Calculated properties

At the HSE level, a nearest-neighbor N_O–V_O pair in cassiterite (SnO2) (remark: N_O–v_O(+6) may not be converged; the host may rearrange around N_O–v_O(+6)) shows a metastable transition level (5+/6+) above Ev of 0.37 eV and a metastable transition level (5+/6+) below Ec of 2.47 eV.
According to r²SCAN, In2GaAlO6 (Cm, No. 8) (+0.5% (010) biaxial strain) has a d_max from O to its first coordination shell of 2.182 Å and a strain along the (010) plane normal of -0.296 %.
According to r²SCAN, PdAu4In (C2/m, No. 12) has an ε2 at 0.5 eV excluding the intraband (Drude) term of 51, an ε2 at 0.75 eV excluding the intraband (Drude) term of 39, an ε2 at 1 eV excluding the intraband (Drude) term of 27, an ε2 at 1.25 eV excluding the intraband (Drude) term of 21, an ε2 at 1.5 eV excluding the intraband (Drude) term of 15 and an ε2 at 2 eV excluding the intraband (Drude) term of 11.
At the r²SCAN+U level, AgFeF5 (C2/c) shows an electron mass parallel to the b-axis of 2.0 m0, an electron effective mass along an axis tilted 5 degrees from [101] of 3.5 m0 and an electron effective mass along an axis tilted 5 degrees from [10−1] of 5.0 m0.
According to r²SCAN+rVV10, Ag2In2GeSe6 (Cc) has a m*h,∥c of 0.88 m0, an effective hole mass parallel to b of 0.93 m0 and a hole effective mass perpendicular to the bc plane of 3.2 m0.
According to r²SCAN, Ag7Zn3 (C2/m) has an Ag 4d projected DOS at the Fermi level (states/eV per Ag atom) of 0.041 and a Zn 3d projected DOS at the Fermi level (states/eV per Zn atom) of 0.004.
At the r²SCAN level, TiNiAuAl (F-43m) shows an elastic shear modulus of 28.1 GPa, a Young's modulus of 79.9 GPa, a lateral contraction ratio ν of 0.42, a ρ of 9.42 g/cm^3, a K of 165 GPa and an A^U of 7.1.
At the r²SCAN level, Ca4TiTa3N8 (R-3m, No. 166) shows a maximum ρλ over the transport axes of 20.0 ×10⁻¹⁶ Ω m².
According to r²SCAN, CaMg2Sn2 (I4/mmm) has a number of 5s electrons per tin atom in filled states of 1.6, an EF-referenced center of mass of the occupied Sn 5s partial DOS of -7.94 eV, a number of 5p electrons per tin atom in filled states of 4.0 and an EF-referenced center of mass of the occupied Sn 5p partial DOS of -2.66 eV.
At the PET-MAD-S 1.6 (machine-learned potential) level, Ga6P3As2Sb (Pmm2) shows a wavenumber of the lowest-lying optical phonon at the Brillouin zone centre (negative if imaginary) of 51.78 cm-1, a κl,avg (300 K) of 23.01 W/(m·K) and a mean phonon thermal conductivity κph at 300 K, excluding phonon-isotope scattering of 23.60 W/(m·K).
According to r²SCAN, BaCu2Zn2 (C2/c) has an ε2 at 3 eV excluding the intraband (Drude) term of 8.6 and an ε2 at 5 eV excluding the intraband (Drude) term of 4.4.
At the MS1 level, SnS (P63/mmc, No. 194) (at 1.5 GPa) shows a DOS near EF (about ±0.2 eV) of 0.168 states/eV per atom, an average electron speed at the Fermi level of 6.060 10⁵ m/s and an enthalpy referenced to the rock salt (B1) polymorph of 81.23 meV/atom.